{"compound": "Cs2PdCl6", "space_group": "No. 225", "method": "DFT-PBEsol", "unit-cell volume (36 atoms) [Å³]": 1052}
{"compound": "IrSF", "space_group": "No. 62", "method": "r2SCAN+rVV10", "unit-cell volume [Å³]": 181.4, "number of formula units Z": 4, "volume per atom [Å³]": 15.12}
{"compound": "WN", "space_group": "Fm-3m", "method": "DFT-r2SCAN", "unit-cell volume [Å³]": 81.36, "number of formula units Z": 4, "volume per atom [Å³]": 10.17}
{"compound": "ZnN2H4Te", "space_group": "No. 4", "method": "r2SCAN+D4", "unit-cell volume [Å³]": 205.9, "number of atoms in the cell": 16}
{"compound": "PrPdSn", "space_group": "Pnma", "method": "DFT-r2SCAN", "unit-cell volume (12 atoms) [Å³]": 286.8}
{"compound": "La7Y", "space_group": "No. 225", "method": "DFT-r2SCAN", "unit-cell volume [Å³]": 1171, "number of atoms in the cell": 32}
{"compound": "Mg3HfPd4", "space_group": "P4/mmm", "method": "DFT-r2SCAN", "unit-cell volume [Å³]": 132.3, "number of formula units Z": 1}
{"compound": "Au5Cu", "space_group": "No. 189", "method": "SevenNet-l3i5 (machine-learned potential)", "unit-cell volume (Z = 1) [Å³]": 103.5}
{"compound": "InAlN2", "space_group": "No. 156", "method": "PET-OMat-S+D3(BJ) (machine-learned potential)", "unit-cell volume [Å³]": 155.7, "number of atoms in the cell": 12}
{"compound": "CuZn2AlTe4", "space_group": "No. 42", "method": "DFT-PBEsol", "unit-cell volume (Z = 4) [Å³]": 874.3, "volume per atom [Å³]": 27.32}
{"compound": "Zr4N3O", "space_group": "No. 65", "method": "DFT-PBEsol", "unit-cell volume (Z = 2) [Å³]": 189.0, "volume per atom [Å³]": 11.81}
{"compound": "ZnSiN2", "space_group": "No. 156", "method": "PBE+D2", "unit-cell volume [Å³]": 42.36, "number of atoms in the cell": 4}
{"compound": "NaBa4Nb3S12", "space_group": "No. 1", "method": "r2SCAN+rVV10", "unit-cell volume [Å³]": 1201, "number of atoms in the cell": 40, "volume per atom [Å³]": 30.03}
{"compound": "HfSiO4", "space_group": "No. 3", "method": "DFT-PBEsol", "unit-cell volume [Å³]": 333.9, "number of atoms in the cell": 18}
{"compound": "Al7As4Sb3", "space_group": "No. 146", "method": "DFT-r2SCAN", "unit-cell volume (hexagonal axes, Z = 3) [Å³]": 1072}
{"compound": "full-Heusler VRu2Si", "method": "vdW-DF-cx", "remark": "not the ground state", "unit-cell volume [Å³]": 206.2, "number of formula units Z": 4}
{"compound": "Tl2PdO2", "space_group": "No. 71", "method": "DFT-PBEsol", "unit-cell volume [Å³]": 167.0, "number of formula units Z": 2}
{"compound": "diamond cubic Si", "space_group": "Fd-3m", "method": "DFT-PBEsol", "unit-cell volume (8 atoms) [Å³]": 160.6, "volume per atom [Å³]": 20.08}
{"compound": "Cd4ZnHgTe6", "space_group": "No. 1", "method": "Stillinger-Weber (force field)", "unit-cell volume [Å³]": 395.3, "number of atoms in the cell": 12}
{"compound": "Al3NPAs", "space_group": "P3m1", "method": "DFT-r2SCAN", "unit-cell volume (6 atoms) [Å³]": 105.6}
{"compound": "BaBeSi2Te6", "space_group": "No. 140", "method": "r2SCAN+rVV10", "unit-cell volume (40 atoms) [Å³]": 1374, "volume per atom [Å³]": 34.34}
{"compound": "Al2GeS", "space_group": "No. 33", "method": "DFT-r2SCAN", "unit-cell volume (16 atoms) [Å³]": 350.1, "volume per atom [Å³]": 21.88}
{"compound": "LiSrP", "space_group": "No. 194", "method": "r2SCAN+rVV10", "unit-cell volume (Z = 2) [Å³]": 131.9, "volume per atom [Å³]": 21.99}
{"compound": "RbSe", "space_group": "P-62m", "method": "DFT-r2SCAN", "unit-cell volume (12 atoms) [Å³]": 472.8}